Computed values

Within r2SCAN+rVV10, triclinic C18H18INOS in No. 2 is found to have a formation enthalpy of -0.07 eV per atom. Within DFT (PBEsol), tetragonal NiCo4Fe4Pd in No. 99 is found to have a formation enthalpy of -0.01 eV per atom. RhAl2 in I4/mmm was studied in MACE-MPA-0 (machine-learned potential), where its formation enthalpy equals -0.77 eV per atom. Within r2SCAN+rVV10, triclinic C16H15NO2 in No. 1 is found to have a formation enthalpy of -0.14 eV per atom. C16H6Cl2N4 in P21/c was studied in r2SCAN+rVV10, where its formation enthalpy equals 0.13 eV per atom. Within MACE-MPA-0 (machine-learned potential), tetragonal PdNi11Ta2Ca2 in No. 139 is found to have a formation enthalpy of -0.14 eV per atom. Within DFT-LDA, trigonal Ga2AlN3 in No. 164 is found to have a formation enthalpy of -0.46 eV per atom. orthorhombic Pt3Ta2Se8 in No. 55 was studied in r2SCAN meta-GGA, where its formation enthalpy equals -0.74 eV per atom. Within r2SCAN+rVV10, monoclinic Al2BaBr8 in No. 13 is found to have a formation enthalpy of -1.63 eV per atom. Within r2SCAN meta-GGA, Ta2V3Cu in P63/mmc is found to have a formation enthalpy of -0.04 eV per atom. trigonal Ni3Nb2P4 in No. 164 was studied in r2SCAN+rVV10, where its formation enthalpy equals -0.73 eV per atom. rhombohedral BiGd6O12 in No. 148 was studied in r2SCAN meta-GGA, where its formation enthalpy equals -3.16 eV per atom. CuInO3 in Pnma was studied in HSE06 hybrid DFT, where its formation enthalpy equals -0.90 eV per atom. orthorhombic copper germanium telluride in No. 44 was studied in r2SCAN+rVV10, where its formation enthalpy equals -0.10 eV per atom. In experiments on Cu2GeTe3 (phase not stated), the formation enthalpy is -92 kJ/mol, or -0.159 eV/atom (298 K, EMF). tetragonal IrNiCa2N2 in No. 136 was studied in r2SCAN meta-GGA, where its formation enthalpy equals -0.78 eV per atom. triclinic Ag2BaTe2O8 in No. 1 was studied in r2SCAN meta-GGA, where its formation enthalpy equals -1.23 eV per atom. rhombohedral KAsSeTe in No. 160 was studied in HSE06 hybrid DFT, where its formation enthalpy equals -0.48 eV per atom. Within vdW-DF-cx, tetragonal AlNaSiO4 in No. 82 is found to have a formation enthalpy of -2.78 eV per atom. Experimentally, Na2Al2Si2O8 (phase not stated) has a formation enthalpy of -4163.5 kJ/mol, or -3.0823 eV/atom (298 K). triclinic C10H28Cl4P4Si in No. 2 was studied in r2SCAN+rVV10, where its formation enthalpy equals -0.33 eV per atom. cubic CuSi in No. 221 was studied in DFT-LDA, where its formation enthalpy equals 0.29 eV per atom. tetragonal BiMg4RbSb2 in No. 123 was studied in r2SCAN+rVV10, where its formation enthalpy equals -0.55 eV per atom. Within r2SCAN+rVV10, Cs3Pr2TbTe6 in C2/m is found to have a formation enthalpy of -1.68 eV per atom. Rb2CaMgSb2 in I4mm was studied in N12 (remark: doubtful: it includes the strain energy of another functional's geometry), where its formation enthalpy equals -0.50 eV per atom. Within DFT-LDA, trigonal ordered Hf0.5Zr0.5Fe2 in No. 164 (remark: doubtful: it includes the strain energy of another functional's geometry) is found to have a formation enthalpy of -0.28 eV per atom. monoclinic SnGa2ZnN4 in No. 7 was studied in r2SCAN meta-GGA, where its formation enthalpy equals -0.37 eV per atom. Within HSE06 hybrid DFT, orthorhombic IrTi in No. 51 is found to have a formation enthalpy of -1.00 eV per atom. Within r2SCAN meta-GGA, orthorhombic Zn9Co2Zr3 in No. 71 is found to have a formation enthalpy of -0.23 eV per atom. Within r2SCAN+rVV10, monoclinic TlK2CsCl4 in No. 10 is found to have a formation enthalpy of -2.00 eV per atom. Within PET-MAD-S 1.6 (machine-learned potential), monoclinic ScK3H2F4 in No. 12 is found to have a formation enthalpy of -2.52 eV per atom. Within r2SCAN meta-GGA, tetragonal NbTa2Ti in No. 123 is found to have a formation enthalpy of 0.05 eV per atom. hexagonal CuRb4CsP2 in No. 194 was studied in r2SCAN+rVV10, where its formation enthalpy equals -0.37 eV per atom. Within MACE-MPA-0 (machine-learned potential), MgNi2B2 in I4/mmm is found to have a formation enthalpy of -0.27 eV per atom.